Computed values

When Mg2Ge2PBi2As [C2] is calculated with rev-vdW-DF2 (remark: doubtful: it includes the strain energy of another functional's geometry), the mixing energy relative to Mg2Ge2PAs3 and Mg2Ge2PBi3 in the C2 structure is 29.22 meV/atom.